Calculated properties

DFT-HSE06 run on θ-Al2O3 in C2/m, N on O's site next to a vacancy of Al (remark: N_O–v_Al(-3) may not be converged; N_O–v_Al(-4) may not be converged; N_O–v_Al can rearrange into a lower defect) finished: trap level Et − Ev (4−/3−) = 3.94 eV, trap depth Ec − Et (4−/3−) = 2.63 eV
r²SCAN with HSE06 band edges run on Ag2Al2SeS3 in C2, Se on Al's site finished: trap level Et − Ev (0/+) = 0.94 eV, trap depth Ec − Et (0/+) = 1.98 eV, trap level Et − Ev (−/0) = 1.40 eV, trap depth Ec − Et (−/0) = 1.52 eV, trap level Et − Ev (2−/−) = 2.67 eV, trap depth Ec − Et (2−/−) = 0.25 eV
DFT-HSE06 run on magnesium oxide, interstitial lithium finished: trap level Et − Ev (0/+) = 6.49 eV, trap depth Ec − Et (0/+) = 0.05 eV
DFT-HSE06 run on In₂AlSb₃ in I-4m2, carbon at the antimony position, 4f site at (0, 0.5, 0.58) finished: trap level Et − Ev (−/0) = 0.02 eV, trap depth Ec − Et (−/0) = 0.91 eV
r²SCAN with HSE06 band edges run on AgCd₂GaS₄ in I-42m, silver vacancy (remark: further charges may be stable) finished: trap level Et − Ev (−/0) = 0.34 eV, trap depth Ec − Et (−/0) = 1.77 eV
r²SCAN with HSE06 band edges run on calcium zinc oxysulfide in P6₃mc, europium at the calcium position finished: trap level Et − Ev (0/+) = 1.93 eV, trap depth Ec − Et (0/+) = 2.11 eV
r²SCAN with HSE06 band edges run on Ga₂GeO₅ in Cmcm, germanium self-interstitial (remark: further charges may be stable) finished: trap level Et − Ev (+/2+) = 4.48 eV, trap depth Ec − Et (+/2+) = 0.07 eV, trap level Et − Ev (0/+) = 4.53 eV, trap depth Ec − Et (0/+) = 0.02 eV
r²SCAN+rVV10 with HSE06 band edges run on Sr2MgSb2 in Cmc21, Li on Sr's site, site 4a at 0 0.03 0 finished: trap level Et − Ev (−/0) = 0.05 eV, trap depth Ec − Et (−/0) = 1.32 eV
DD-RSH-CAM run on zircon-type LuVO4 in I41/amd, Mo on V's site (remark: further charges may be stable) finished: trap level Et − Ev (0/+) = 4.66 eV, trap depth Ec − Et (0/+) = 1.33 eV
r²SCAN+rVV10 with HSE06 band edges run on Cs3AsS4 in Pnma, Cs vacancy, site 4c at 0.16 0.25 0.09 (remark: further charges may be stable) finished: trap level Et − Ev (−/0) = 1.09 eV, trap depth Ec − Et (−/0) = 2.38 eV
DFT-HSE06 run on Li₇TaO₆ in R3, nickel at the lithium position, at (0.02, 0.73, 0.56) on the 9b Wyckoff position finished: trap level Et − Ev (+/2+) = 0.78 eV, trap depth Ec − Et (+/2+) = 5.32 eV, trap level Et − Ev (0/+) = 3.32 eV, trap depth Ec − Et (0/+) = 2.78 eV, trap level Et − Ev (−/0) = 4.93 eV, trap depth Ec − Et (−/0) = 1.16 eV
r²SCAN with HSE06 band edges run on 3C-SiC in F-43m, Re on Si's site finished: trap level Et − Ev (2+/3+) = 0.08 eV, trap level Et − Ev (+/2+) = 0.48 eV, trap depth Ec − Et (+/2+) = 1.75 eV, trap level Et − Ev (0/+) = 2.23 eV, trap depth Ec − Et (0/+) = 0.00 eV
DD-RSH-CAM run on stannite Ag₂CdGeSe₄ in I-42m, selenium vacancy finished: trap level Et − Ev (0/2+) = 0.44 eV, trap depth Ec − Et (0/2+) = 0.75 eV
DD-RSH-CAM run on PdSe₂O₅ in C2/c, fluorine at the oxygen position, 8f site at (0.13, 0.23, 0.13) finished: trap level Et − Ev (0/+) = 2.92 eV, trap depth Ec − Et (0/+) = 1.86 eV, trap level Et − Ev (−/0) = 3.62 eV
DFT-HSE06 run on Li₄Ca₂MgSi₂N₆ in C2/m, nitrogen vacancy, 8j site at (0.18, 0.14, 0.25) (remark: further charges may be stable) finished: trap level Et − Ev (−/0) = 3.86 eV, trap depth Ec − Et (−/0) = 0.73 eV, trap level Et − Ev (3−/−) = 4.06 eV, trap depth Ec − Et (3−/−) = 0.52 eV
r²SCAN+rVV10 with HSE06 band edges run on tungsten sulfoselenide in P-3m1, tungsten vacancy finished: trap level Et − Ev (−/0) = 0.44 eV, trap depth Ec − Et (−/0) = 0.95 eV, trap level Et − Ev (2−/−) = 0.94 eV, trap depth Ec − Et (2−/−) = 0.45 eV, trap level Et − Ev (3−/2−) = 1.39 eV, trap depth Ec − Et (3−/2−) = 0.00 eV
DFT-HSE06 run on GaAl2N3 in Cm, Al vacancy, site 2a at 0.39 0 0.28 finished: trap level Et − Ev (3−/2−) = 2.57 eV, trap depth Ec − Et (3−/2−) = 2.12 eV
DD-RSH-CAM run on BiTa₇O₁₉ in P-6c2, tungsten at the tantalum position, 2c site (1/3, 2/3, 0) finished: trap level Et − Ev (0/+) = 3.59 eV, trap depth Ec − Et (0/+) = 1.65 eV, trap level Et − Ev (−/0) = 4.02 eV, trap depth Ec − Et (−/0) = 1.22 eV, trap level Et − Ev (2−/−) = 4.52 eV, trap depth Ec − Et (2−/−) = 0.72 eV
r²SCAN with HSE06 band edges run on Hf₂ON₂ in P1, terbium at the hafnium position, crystallographic site 1a located at 0.3, 0.04, 0.75 (remark: further charges may be stable; 4f levels left out) finished: trap level Et − Ev (−/0) = 0.41 eV, trap depth Ec − Et (−/0) = 2.74 eV
DFT-HSE06 run on LaSiBO₅ in P3₁, oxygen vacancy, crystallographic site 3a located at -0.05, 0.95, 0.45 (remark: further charges may be stable) finished: trap level Et − Ev (0/2+) = 3.93 eV, trap depth Ec − Et (0/2+) = 3.25 eV
DFT-HSE06 run on hafnium pyroarsenate in P2₁/c, interstitial hydrogen finished: trap level Et − Ev (−/+) = 4.05 eV, trap depth Ec − Et (−/+) = 2.19 eV
r²SCAN with HSE06 band edges run on double perovskite Sr₂DyNbO₆, zirconium at the dysprosium position (remark: further charges may be stable; 4f levels left out) finished: trap level Et − Ev (0/+) = 4.34 eV, trap depth Ec − Et (0/+) = 0.53 eV
DFT-HSE06 run on Ga7AlP8 in F-43m, P on Ga's site, site 4a at 0 0 0 finished: trap level Et − Ev (+/2+) = 1.09 eV, trap depth Ec − Et (+/2+) = 1.18 eV, trap level Et − Ev (0/+) = 1.37 eV, trap depth Ec − Et (0/+) = 0.89 eV, trap level Et − Ev (−/0) = 2.01 eV, trap depth Ec − Et (−/0) = 0.26 eV
PBE0 run on monoclinic hafnium oxide, yttrium at the hafnium position finished: trap level Et − Ev (−/0) = 0.85 eV